First-principles data

rev-vdW-DF2 predicts that Sb4Se3 (R-3m) has a cell volume V (hexagonal axes) of 1189 Å³ and a number of atoms in the cell of 42.
MACE-MPA-0 (machine-learned potential) predicts that Cd$_{3}$HgTe$_{4}$ (R3m) has a cell volume V (hexagonal axes) of 885.1 Å³ and a number of atoms in the cell of 24.
LDA+U gives TiNI (P4/nmm) a cell volume V of 110.8 Å³ and a number of formula units Z of 2.
r²SCAN+rVV10 gives Cu2GaAlSe4 (I-42m) a cell volume V of 342.6 Å³, a number of formula units Z of 2 and a volume per atom of 21.41 Å³.
DFT (r2SCAN) predicts that Sr$_{2}$AuGe (P2$_{1}$/m) has a cell volume V (Z = 2) of 236.1 Å³.
PET-OMat-S (machine-learned potential) gives NbPt (P4/mmm) a cell volume V (2 atoms) of 33.00 Å³ and a volume per atom of 16.50 Å³.
r²SCAN+rVV10 gives B3 MgTe a cell volume V (Z = 4) of 267.8 Å³.
PET-MAD-S 1.6 (machine-learned potential) gives Ba$_{4}$SnF$_{10}$ (I4/m) a cell volume V (Z = 2) of 570.7 Å³.
PET-OMat-S (machine-learned potential) predicts that TiTa$_{3}$Co$_{8}$ (P-4m2) has a cell volume V (Z = 1) of 150.2 Å³.
DFT (r2SCAN) gives InGa$_{2}$AlSb$_{3}$As (Cm) a cell volume V of 462.7 Å³ and a number of formula units Z of 2.
DFT-PBEsol predicts that KNb$_{4}$O$_{5}$F (P4/mmm) has a cell volume V (11 atoms) of 142.8 Å³ and a volume per atom of 12.99 Å³.
DFT-PBE predicts that Sr$_{3}$Co$_{8}$C$_{6}$ (Fmmm) has a cell volume V of 763.0 Å³ and a number of atoms in the cell of 68.
r²SCAN+rVV10 predicts that HoIr$_{3}$Ge$_{7}$ (R-3c) has a cell volume V (hexagonal axes) of 1098 Å³, a number of formula units Z of 6 and a volume per atom of 16.64 Å³.
DFT (r2SCAN) gives Ba$_{16}$Re$_{6}$O$_{37}$ (C2/m) a cell volume V (Z = 2) of 1906 Å³.
MACE-MPA-0 (machine-learned potential) gives Pb2Zr3O8 (C2/m) a cell volume V (26 atoms) of 428.2 Å³.
PET-OMat-S (machine-learned potential) predicts that CoRh3Cu4Al8 (Imm2) has a cell volume V (Z = 2) of 425.3 Å³.
vdW-DF-C09 predicts that BaCd$_{2}$CTe (P3m1) has a cell volume V of 126.0 Å³ and a number of formula units Z of 1.
r²SCAN+rVV10 predicts that AgBi2SbS6 (R3) has a cell volume V (hexagonal axes, 30 atoms) of 725.1 Å³.
hybrid DFT (HSE06) gives Pd$_{2}$AgCu$_{3}$ (P4/mmm) a cell volume V of 83.54 Å³ and a number of atoms in the cell of 6.
DFT-PBEsol gives Ga$_{7}$AlN$_{4}$P$_{4}$ (P3m1) a cell volume V (16 atoms) of 248.2 Å³ and a volume per atom of 15.51 Å³.
PET-OMAD-S (machine-learned potential) predicts that Ti$_{3}$Ta$_{2}$NbC$_{6}$ (P-3m1) has a cell volume V (Z = 1) of 125.2 Å³.
DFT (r2SCAN) predicts that Tl$_{31}$Bi(P$_{2}$O$_{7}$)$_{8}$ (P1) has a cell volume V (Z = 1) of 1792 Å³.
DFT-PBE gives wurtzite InAs (P6$_{3}$mc) a cell volume V (Z = 2) of 118.5 Å³.
r²SCAN+D3(BJ) predicts that TaPtSe$_{2}$Te$_{2}$ (Pm) has a cell volume V of 148.2 Å³ and a number of atoms in the cell of 6.
GFN1-xTB (tight binding) predicts that CSi$_{3}$ (P-6m2) has a cell volume V (8 atoms) of 130.8 Å³.
HSE06+D3 predicts that K$_{5}$SbSe$_{4}$ (Cmc2$_{1}$) has a cell volume V of 1309 Å³ and a number of formula units Z of 4.
SevenNet-0 (machine-learned potential) gives ScInSi2O7 (Imma) a cell volume V of 425.3 Å³ and a number of atoms in the cell of 44.
DFT-PBEsol gives Co3Ni3Sn4Te3S (Cm) a cell volume V (28 atoms) of 500.6 Å³.
PET-MAD-S 1.6 (machine-learned potential) gives GaAlP$_{2}$ (P-4m2) a cell volume V of 81.56 Å³ and a number of formula units Z of 1.
SevenNet-0 (machine-learned potential) gives ZrHfO4 (Pmmm) a cell volume V of 156.4 Å³ and a number of formula units Z of 2.
DFT-PBE gives C$_{5}$Si$_{3}$ (P3m1) a cell volume V of 75.74 Å³ and a number of formula units Z of 1.
DFT-PBEsol gives LiTaO$_{3}$ (Cmcm) a cell volume V (20 atoms) of 278.6 Å³.